DFT results

crystal, symmetry, case, method, remark, result
Nb2Cu3Zn, P63/mmc, -, r2SCAN meta-GGA, -, magnetic moment on the niobium atom 0.69 μ_B; magnetic moment on the copper atom 0.10 μ_B
FeRh9Ti2, P4/mmm, -, r2SCAN meta-GGA, -, bulk resistivity times mean free path along the axis where the product is largest 10.6 ×10⁻¹⁶ Ω m²; spin polarization P of the electric current -7 %
W0.949Te0.051S2, R3m, random alloy, r2SCAN+rVV10, "The semilocal gap was 0.05 eV narrower at other k-points than at the end members' valleys, so the gap is too wide by about that", mixing energy 40.3 meV per atom; enthalpic interaction parameter 2.487 eV per shared site; D_calc 7.35 g cm⁻³; (V − V_Vegard)/V_Vegard 0.3 %
In5Ir2, C2/c, -, r2SCAN meta-GGA, -, unit cell dimension a 14.29 Å; b 5.272 Å; cell parameter along the c axis 7.875 Å; D_calc 11.01 g cm⁻³; mean nearest-neighbour distance 2.725 Å; β (conventional cell) 102.8 degrees
NaCr(SO4)2, C2/m, -, r2SCAN+U, -, electron band mass 13.00 m_0
H2I3, Fdd2, -, rVV10, -, average DOS within approximately ±0.2 eV of the Fermi level 0.546 states/eV per atom
TiRhPtIn, I-4m2, "(101) surface, ending in Pt over In", r2SCAN meta-GGA, -, electron work function 4.31 eV
Al2AsIn4N3P2, R3, -, HSE06 hybrid DFT, -, calculated E_gap 0.00 eV
Br8La2Pb, C2/m, -, r2SCAN+rVV10, -, electron band mass 4.70 m_0
Co4GaZr, F-43m, -, r2SCAN meta-GGA, -, "absorption cross section per particle volume (C_abs/V) for a small sphere immersed in water, 400 to 700 nm 12 μm²/μm³; absorption cross section per particle volume (C_abs/V) for a small sphere immersed in water, 700 to 1350 nm 3.3 μm²/μm³"
EuH8Mg2Os, P-3m1, -, r2SCAN meta-GGA, -, volume magnetization μ0M 0.67 T
Cu4LaSi2, Cmmm, -, r2SCAN meta-GGA, -, principal component of the electric field gradient at the lanthanum site -1.81 ×10²¹ V/m²; EFG asymmetry (La) 0.55; abs(CQ) for La 9.00 MHz; La NQR frequency ν_NQR (highest line) 1.87 MHz; principal component of the electric field gradient at the silicon site 3.15 ×10²¹ V/m²; EFG asymmetry (Si) 0.09
CuScSe2, C2/m, -, r2SCAN meta-GGA, -, specific isochoric heat capacity cv at T = 298 K 0.356 J/(g K)
F8Mn3Tl2, C2/m, -, r2SCAN+U, -, electron band mass 0.68 m_0
Ag2CaO4, I4_1/a, -, DFT (PBEsol), -, average volume per atom 12.5 Å³ per atom
CsF6PuRb2, P2_1/c, -, r2SCAN shifted to the HSE06 gap, -, static refractive index n(0) 1.46; optical dielectric constant 2.12; index of refraction n for 589 nm light 1.47; double refraction at long wavelengths 0.010; birefringence Δn at 589 nm 0.011; Abbe number Vd 68
V3W5, Im-3m, -, HSE06 hybrid DFT, -, lowest optical-branch frequency at the BZ center (negative for an imaginary mode) 154.6 cm⁻¹
NaPSe4Tl2, I-42m, -, r2SCAN+rVV10, -, average Bader volume of Na 10.2 Å³; average Bader volume of Tl 29.3 Å³; average Bader volume of P 15.1 Å³; average Bader volume of Se 33.7 Å³
GaNi6Pt, P4/mmm, (1 1 3) surface plane, DFT (PBEsol), -, electron work function 5.03 eV
CH3Cl, Cmc2_1, at 6 GPa, HSE06+D3, -, unit cell dimension a 5.699 Å; b 4.577 Å; cell parameter along the c axis 6.866 Å; D_calc 1.873 g cm⁻³; mean nearest-neighbour distance 1.218 Å; minimum first-shell distance around C 1.081 Å
ordered Ba0.5Sr0.5NbO3, Fm-3m, at 7.5 GPa, PET-OMat-S (machine-learned potential), -, lowest optical-branch frequency at the BZ center (negative for an imaginary mode) 41.74 cm⁻¹
Se2Sr, I4/mcm, electrons in the conduction band, r2SCAN + SOC, "The undoped crystal's own electrons and holes change the coefficient by 10 μV/K or more up to 10¹⁸ per cm³ at 900 K, and the second set's often at heavier doping and lower temperature too. Those values hang on the gap, and on giving electrons and holes the same relaxation time. r2SCAN usually makes a gap too narrow. HSE06 gives these bands a gap of 1.47 eV", Seebeck coefficient S at T = 900 K and doping concentration 1e+18 cm⁻³ -583 μV K⁻¹; Seebeck coefficient S at T = 900 K and doping concentration 1e+19 cm⁻³ -556 μV K⁻¹; Seebeck coefficient S at T = 900 K and doping concentration 1e+20 cm⁻³ -362 μV K⁻¹; Seebeck coefficient S at T = 900 K and doping concentration 1e+21 cm⁻³ -181 μV K⁻¹
ordered Ga0.25Al0.75As, P-43m, -, r2SCAN meta-GGA, -, EFG asymmetry (As) 0.00; abs(CQ) for As 37.9 MHz; As NQR frequency ν_NQR (highest line) 19.0 MHz
PbRa4Te5, I4/mmm, -, r2SCAN+rVV10, -, Bader partial charge averaged over Ra sites 1.43 e; Bader partial charge averaged over Pb sites 0.84 e; Bader partial charge averaged over Te sites -1.32 e